When ZrB (space group #166) is calculated with optB86b-vdW, the cell volume (hexagonal axes) is 165.0 Å³ and the number of formula units Z is 6.
When Al$_{3}$InPAsSb$_{2}$ (space group #8) is calculated with HSE06 hybrid DFT, the cell volume is 425.6 Å³, the number of formula units Z is 2 and the volume per atom is 26.60 Å³.
When La$_{3}$LuO$_{6}$ (space group #156) is calculated with GGA-PBE, the volume of the unit cell (Z = 1) is 156.4 Å³.
When CdFe$_{2}$CrO$_{6}$ (space group #1) is calculated with r2SCAN+U, the cell volume is 106.9 Å³ and the number of atoms in the cell is 10.
We ran BEEF-vdW on In$_{2}$AlNAs$_{2}$ (space group #164) and found that its cell volume (6 atoms) is 112.6 Å³.
When Tl$_{2}$VF$_{6}$ (space group #71) is calculated with r2SCAN+U, the cell volume V is 310.0 Å³ and the number of atoms in the cell is 18.
We ran r2SCAN meta-GGA on Cu5O4(PO4)2 (space group P-1) and found that its unit cell volume (Z = 1) is 206.2 Å³ and its volume per atom is 10.85 Å³.
When InGa$_{3}$S$_{4}$ (space group #156) is calculated with PBE+D3(BJ), the unit-cell volume (8 atoms) is 182.4 Å³.
We ran r2SCAN meta-GGA on ScHfSi (space group #26) and found that its cell volume is 466.8 Å³ and its number of formula units Z is 8.
When PbZr3O7 (space group P21/m) is calculated with SevenNet-l3i5+D3(BJ) (machine-learned potential), the unit-cell volume (22 atoms) is 332.7 Å³ and the volume per atom is 15.12 Å³.
When Y$_{6}$P$_{3}$TeS$_{2}$ (space group #12) is calculated with PET-OMAD-S (machine-learned potential), the cell volume (24 atoms) is 538.8 Å³ and the volume per atom is 22.45 Å³.
We ran PET-MAD-S 1.6 (machine-learned potential) on Nb$_{3}$W$_{2}$Mo$_{4}$ (space group #164) and found that its conventional cell volume (Z = 1) is 148.3 Å³.
We ran r2SCAN meta-GGA on Hf2Ir4InSn (space group P4/mmm) and found that its cell volume is 136.5 Å³ and its number of formula units Z is 1.
We ran PET-MAD-S 1.6 (machine-learned potential) on Mg2YPd3 (space group P4/mmm) and found that its cell volume (Z = 1) is 106.8 Å³.
We ran r2SCAN meta-GGA on Be$_{3}$TaN$_{3}$ (space group #187) and found that its unit cell volume is 55.37 Å³ and its number of atoms in the cell is 7.
When MgTaCu2 (space group Pmmm) is calculated with DFT-LDA, the volume of the unit cell (Z = 1) is 56.73 Å³.
When LiI·H$_{2}$O (space group #63) is calculated with r2SCAN meta-GGA, the conventional cell volume is 621.2 Å³, the number of formula units Z is 8 and the volume per atom is 15.53 Å³.
When Ba2SrSb2 (space group P-3m1) is calculated with r2SCAN meta-GGA, the volume of the unit cell is 215.3 Å³ and the number of atoms in the cell is 5.
When YScBN$_{3}$ (space group #156) is calculated with GGA-PBEsol, the conventional cell volume (6 atoms) is 61.08 Å³.
We ran GGA-PBEsol on Sc$_{6}$GaN$_{7}$ (space group #148) and found that its volume of the unit cell (hexagonal axes, Z = 3) is 459.3 Å³ and its volume per atom is 10.93 Å³.
We ran r2SCAN meta-GGA on In$_{5}$N$_{2}$PSbAs (space group #8) and found that its conventional cell volume (Z = 2) is 458.6 Å³.
When La2TaNbO8 (space group C2) is calculated with GGA-PBEsol, the cell volume V is 324.5 Å³ and the number of formula units Z is 2.
When m-Li$_{2}$ZrO$_{3}$ is calculated with MACE-MPA-0 (machine-learned potential), the unit-cell volume is 251.5 Å³, the number of formula units Z is 4 and the volume per atom is 10.48 Å³.
When NaGaGeO$_{4}$ (space group #82) is calculated with SevenNet-l3i5 (machine-learned potential), the unit cell volume is 208.7 Å³ and the number of formula units Z is 2.
When Hg$_{2}$ZnSe$_{3}$ (space group #156) is calculated with Stillinger-Weber (force field), the unit cell volume (6 atoms) is 157.0 Å³ and the volume per atom is 26.17 Å³.
We ran r2SCAN+rVV10 on Mg$_{2}$Ga$_{2}$PN$_{5}$ (space group #29) and found that its unit cell volume (Z = 8) is 881.6 Å³.
When Sn2Te3 (space group R-3m) is calculated with DFT-LDA, the volume of the conventional unit cell (hexagonal axes, 30 atoms) is 914.0 Å³ and the volume per atom is 30.47 Å³.
We ran r2SCAN+rVV10 on CrVTe$_{4}$ (space group #62) and found that its unit cell volume (Z = 4) is 622.1 Å³.
We ran Stillinger-Weber (force field) on CdZn$_{3}$S$_{2}$Se$_{2}$ (space group #38) and found that its unit cell volume is 361.3 Å³ and its number of atoms in the cell is 16.
We ran HSE06 hybrid DFT on Sr$_{3}$SnSeS$_{3}$ (space group #8) and found that its cell volume V is 447.7 Å³, its number of formula units Z is 2 and its volume per atom is 27.98 Å³.
When MgZn$_{4}$STe$_{4}$ (space group #119) is calculated with r2SCAN meta-GGA, the volume of the conventional unit cell is 550.1 Å³ and the number of formula units Z is 2.
When BaRuSb (space group P4/nmm) is calculated with MACE-MPA-0 (machine-learned potential), the cell volume V is 171.1 Å³, the number of formula units Z is 2 and the volume per atom is 28.51 Å³.